Within r²SCAN, Sc₄Pt₂AgAu (R3̄m, #166) is found to have a permittivity at 633 nm (ε1) of -4.4 and a permittivity at 633 nm (ε2) of 5.9. A (011̄8) slab of ZnInAsTe (R3m, #160) (outermost layer InAs, subsurface ZnTe, from the bulk band edges) was studied in r²SCAN+rVV10, where its surface ionization energy equals 5.09 eV. Zr₂Pd₂GaBi (I4̄2d, #122) was studied in r²SCAN, where its energy above hull equals 0.0 meV/atom, its cohesive energy equals 4.83 eV/atom, its density equals 8.85 g/cm³ and its formation energy with spin-orbit coupling equals -0.695 eV/atom. Within r²SCAN, high-temperature cubic Ni₃Sn (remark: elastically unstable) is found to have an elastic constant (C11) of 174 GPa, an elastic constant (C12) of 191 GPa and an elastic constant (C44) of 112 GPa. Within r²SCAN, ScTaGe (P4/nmm) is found to have a resistivity times mean free path along worst axis of 31.6 ×10⁻¹⁶ Ω m² and a spin polarisation of current of 20 %. C₁₆H₁₃ClO₂S (P1̄, #2) was studied in r²SCAN+rVV10 shifted to the HSE06 gap, where its refractive index at 589 nm (at 17° from b) equals 1.62, its refractive index at 589 nm (at 32° from a) equals 1.97 and its refractive index at 589 nm (at 24° from c) equals 2.36. Li₃FeIn₂O₆ (C2/m, #12) was studied in HSE06, where its calculated band gap equals 3.68 eV. V₂W₂Mo₃ (C2/m, #12) was studied in r²SCAN, where its shear modulus equals 110 GPa, its Young's modulus equals 289 GPa, its Poisson ratio equals 0.32, its density equals 12 g/cm³, its hydrostatic bulk modulus equals 265 GPa and its universal anisotropy index equals 0.33. Within HSE06 + SOC, negative charge carriers (e⁻) in Zn₃BeSe₄ (P4̄3m, #215) is found to have a Seebeck coefficient at 600 K (doping 1e+18 per cm³) of -353 μV/K, a Seebeck coefficient at 600 K (doping 1e+19 per cm³) of -169 μV/K and a Seebeck coefficient at 600 K (doping 1e+20 per cm³) of -51 μV/K. Within r²SCAN+U, Cu₉Ti₂O₆(B₂O₅)₂(BO₃)₂ (P1̄, #2) is found to have a largest spin moment within a sphere of 0.72 μB. Sr3CoZnO6 (R-3c) (spins alternating (0001) planes) was studied in PBEsol, where its calculated band gap equals 0.00 eV. Sr₂AgBi (Fm3̄m, #225) was studied in r²SCAN+rVV10, where its elastic constant (C11) equals 73.9 GPa, its elastic constant (C12) equals 16.8 GPa and its elastic constant (C44) equals 20.3 GPa.